Simulation summary

PBEsol, harmonic run on ZnMn4N5 (I4/m) finished: PBEsol first phonon gap edge ratio (upper/lower, 1 if gapless) = 1.08, ZPE (PBEsol) = 56.5 meV per atom, vibrational entropy at 298 K (PBEsol) = 211 J/(mol K), volumetric heat capacity at 298 K (PBEsol, harmonic approximation) = 3.88 MJ/(m³·K)
r2SCAN, harmonic run on D022-TiGa3 (I4/mmm) finished: first phonon band gap edge ratio from r2SCAN (upper/lower, 1 when there is no gap) = 1, zero-point energy (r2SCAN) = 31.9 meV per atom, phonon entropy at 298 K calculated with r2SCAN = 129.2 J/(mol K), harmonic ρc_v(298 K) from r2SCAN = 2.52 MJ/(m³·K)
r2SCAN meta-GGA run on tetragonal Sr₂Cu₃O₄Cl₂ (I4/mmm) finished: 50 K vibrational entropy = 28 J/(mol K), 100 K vibrational entropy = 97 J/(mol K), 200 K vibrational entropy = 217 J/(mol K), 298 K vibrational entropy = 306 J/(mol K), 600 K vibrational entropy = 482 J/(mol K), 1000 K vibrational entropy = 618 J/(mol K)
r2SCAN meta-GGA run on tetragonal CaGa (I4/mmm) finished: distance to the convex hull = 24 meV per atom, cohesive energy = 2.97 eV/atom, D(E_F) = 0.49 per eV per atom, Sommerfeld constant without mass enhancement = 2.34 mJ/(mol K²), density = 3.80 g/cc
r2SCAN+U run on double perovskite Y₂CoMnO₆ finished: molar heat capacity at constant volume at 50 K = 21 J/(mol K), molar heat capacity at constant volume at 100 K = 71 J/(mol K), molar heat capacity at constant volume at 200 K = 152 J/(mol K), molar heat capacity at constant volume at 298 K = 194 J/(mol K), molar heat capacity at constant volume at 600 K = 233 J/(mol K), molar heat capacity at constant volume at 1000 K = 243 J/(mol K)
r2SCAN meta-GGA run on NiRhPt2 (Cmmm) finished: distance to the convex hull = 1 meV per atom, cohesive energy = 5.46 eV/atom, D(E_F) = 0.92 per eV per atom, Sommerfeld constant without mass enhancement = 8.72 mJ/(mol K²), density = 16.41 g/cc, ΔH_f (incl. SOC) = -0.089 eV/atom
r2SCAN meta-GGA run on monoclinic Ce₂Pd₄In₅ (P2₁/m) finished: distance to the convex hull = 11 meV per atom, cohesive energy = 4.02 eV/atom, D(E_F) = 0.49 per eV per atom, Sommerfeld constant without mass enhancement = 12.6 mJ/(mol K²), density = 9.09 g/cc
r2SCAN meta-GGA run on orthorhombic La₂PdPt (Amm2) finished: distance to the convex hull = 0.0 meV per atom, cohesive energy = 5.48 eV/atom, D(E_F) = 0.73 per eV per atom, Sommerfeld constant without mass enhancement = 6.88 mJ/(mol K²), density = 9.46 g/cc, ΔH_f (incl. SOC) = -1.048 eV/atom
PBEsol+DMFT run on tetragonal Nb₄ZrC₄ (I4/m) finished: γ = 10.521 mJ/(mol K²)
r2SCAN+rVV10 run on Ag3GeTe4 (I-42m) finished: distance to the convex hull = 26 meV per atom, cohesive energy = 2.99 eV/atom, D(E_F) = 0.59 per eV per atom, Sommerfeld constant without mass enhancement = 11.12 mJ/(mol K²), density = 6.17 g/cc, ΔH_f (incl. SOC) = -0.038 eV/atom
r2SCAN meta-GGA run on monoclinic Na₂S₄O₆·2H₂O (C2) finished: molar heat capacity at constant volume at 50 K = 76 J/(mol K), molar heat capacity at constant volume at 100 K = 151 J/(mol K), molar heat capacity at constant volume at 200 K = 241 J/(mol K), molar heat capacity at constant volume at 298 K = 292 J/(mol K), molar heat capacity at constant volume at 600 K = 364 J/(mol K), molar heat capacity at constant volume at 1000 K = 398 J/(mol K)
PBEsol+DMFT run on tetragonal Zr₂Ir₂FeNiAl₂ (P-4m2) finished: γ = 15.592 mJ/(mol K²)
r2SCAN meta-GGA run on cubic Ba₂NdIrO₆ (Fm-3m) finished: distance to the convex hull = 0.0 meV per atom, D(E_F) = 0.30 per eV per atom, Sommerfeld constant without mass enhancement = 7.0 mJ/(mol K²), density = 7.60 g/cc, total mag. moment w/o 4f contribution = 2 μB per formula unit, ΔH_f (incl. SOC) = -2.531 eV/atom
r2SCAN+rVV10 run on CdI2-type silicon disulfide (SiS2) (P-3m1) finished: molar heat capacity at constant volume at 50 K = 5.7 J/(mol K), molar heat capacity at constant volume at 100 K = 23.1 J/(mol K), molar heat capacity at constant volume at 200 K = 50.4 J/(mol K), molar heat capacity at constant volume at 298 K = 61.8 J/(mol K), molar heat capacity at constant volume at 600 K = 71.1 J/(mol K), molar heat capacity at constant volume at 1000 K = 73.5 J/(mol K); vs experiment: SiS2 (Ibam): heat capacity = 77.5 J/(mol K) (298 K)
r2SCAN meta-GGA run on YCo2Si (Cmcm) finished: distance to the convex hull = 21 meV per atom, cohesive energy = 5.08 eV/atom, D(E_F) = 0.46 per eV per atom, Sommerfeld constant without mass enhancement = 4.40 mJ/(mol K²), density = 6.32 g/cc
PBEsol+DMFT run on orthorhombic Nb₂WRuO₈ (010) (Cmmm), film 6.9 angstroms in thickness finished: γ = 46.82 mJ/(mol K²)
r2SCAN meta-GGA run on tetragonal Ba₂PtAg₃In₄ (P-4m2) finished: distance to the convex hull = 56 meV per atom, cohesive energy = 3.25 eV/atom, D(E_F) = 0.55 per eV per atom, Sommerfeld constant without mass enhancement = 13.0 mJ/(mol K²), density = 7.86 g/cc, ΔH_f (incl. SOC) = -0.445 eV/atom
r2SCAN meta-GGA run on tetragonal CrRu₂Ir (P4/mmm) finished: distance to the convex hull = 87 meV per atom, cohesive energy = 5.84 eV/atom, D(E_F) = 1.18 per eV per atom, Sommerfeld constant without mass enhancement = 11.16 mJ/(mol K²), density = 13.57 g/cc, ΔH_f (incl. SOC) = -0.041 eV/atom
PET-OMAD-S (machine-learned potential) run on cubic RhSn₂ (Fm-3m) finished: frequency of the lowest Γ-point optical mode (negative values denote imaginary frequencies) = 143.6 cm^-1, linear CTE α_avg (300 K) = 12.84 10⁻⁶/K, mean Gruneisen parameter ⟨γ⟩ (300 K) = 2.037, isobaric heat capacity at room temperature = 74.13 J/(mol K), S_298.15 = 118.89 J/(mol K)
r2SCAN meta-GGA run on amorphous Co89Ta11 (remark: a learned potential made the glass; some cells are partly ordered) finished: S_vib at room temperature = 3.75 k_B per atom, phonon zero-point energy = 34.8 meV per atom
r2SCAN meta-GGA run on YPt3Cu2 (P6/mmm) finished: distance to the convex hull = 54 meV per atom, cohesive energy = 5.48 eV/atom, D(E_F) = 0.49 per eV per atom, Sommerfeld constant without mass enhancement = 6.90 mJ/(mol K²), density = 13.26 g/cc, ΔH_f (incl. SOC) = -0.645 eV/atom
r2SCAN+rVV10 run on Na3ErCl6 (P21/c) finished: molar heat capacity at constant volume at 50 K = 93 J/(mol K), molar heat capacity at constant volume at 100 K = 173 J/(mol K), molar heat capacity at constant volume at 200 K = 224 J/(mol K), molar heat capacity at constant volume at 298 K = 237 J/(mol K), molar heat capacity at constant volume at 600 K = 246 J/(mol K), molar heat capacity at constant volume at 1000 K = 248 J/(mol K)
r2SCAN, quasi-harmonic to first order, at constant pressure, with the electrons' part, if any run on orthorhombic MnNi₂Ge₃ (Pnma) finished: heat capacity at constant pressure at room temperature (r2SCAN) = 144.0 J/(mol K)
PBEsol+DMFT run on tetragonal Mg₃RhAg₂ (110) (P4/mmm), film 11.2 angstroms in thickness finished: γ = 4.704 mJ/(mol K²)
r2SCAN+rVV10 run on monoclinic Ag₃ThBr₂Cl₆ (C2/m) finished: distance to the convex hull = 66 meV per atom, cohesive energy = 3.55 eV/atom, D(E_F) = 0.55 per eV per atom, Sommerfeld constant without mass enhancement = 15.5 mJ/(mol K²), density = 4.86 g/cc, ΔH_f (incl. SOC) = -1.321 eV/atom
r2SCAN meta-GGA run on tetragonal Y₂ZrIn (P4/mmm) finished: distance to the convex hull = 128 meV per atom, cohesive energy = 4.33 eV/atom, D(E_F) = 0.66 per eV per atom, Sommerfeld constant without mass enhancement = 6.28 mJ/(mol K²), density = 5.78 g/cc
PBEsol+DMFT run on tetragonal Nb₄O₅ (P4₂/nmc), -2.4% (110) biaxial strain, out-of-plane dimension fixed finished: γ = 4.626 mJ/(mol K²)
r2SCAN+rVV10 run on monoclinic CaCuVTe₃ (P2₁/m) finished: distance to the convex hull = 82 meV per atom, cohesive energy = 3.97 eV/atom, D(E_F) = 0.48 per eV per atom, Sommerfeld constant without mass enhancement = 6.78 mJ/(mol K²), density = 5.92 g/cc, ΔH_f (incl. SOC) = -0.828 eV/atom
r2SCAN meta-GGA run on tetragonal ZrNbGe₂Sb₂ (P4mm) finished: distance to the convex hull = 4 meV per atom, cohesive energy = 4.67 eV/atom, D(E_F) = 0.28 per eV per atom, Sommerfeld constant without mass enhancement = 3.96 mJ/(mol K²), density = 7.88 g/cc, ΔH_f (incl. SOC) = -0.510 eV/atom
a learned potential, harmonic, at constant volume, without any electrons' part, on a structure that the potential relaxed and DFT didn't run on NbSbO4 (Cc) finished: lattice specific heat C_v at 298 K (harmonic phonons, ML potential) = 113.4 J/(mol K)
r2SCAN meta-GGA run on orthorhombic TiNbMo (Fmm2) finished: distance to the convex hull = 70 meV per atom, cohesive energy = 5.61 eV/atom, D(E_F) = 1.19 per eV per atom, Sommerfeld constant without mass enhancement = 8.37 mJ/(mol K²), density = 7.83 g/cc
r2SCAN meta-GGA run on tetragonal HfPtPd₂ (P4/mmm) finished: frequency of the lowest Γ-point optical mode (negative values denote imaginary frequencies) = 103.0 cm^-1, linear CTE α_avg (300 K) = 9.032 10⁻⁶/K, mean Gruneisen parameter ⟨γ⟩ (300 K) = 2.327, isobaric heat capacity at room temperature = 98.36 J/(mol K), S_298.15 = 149.32 J/(mol K)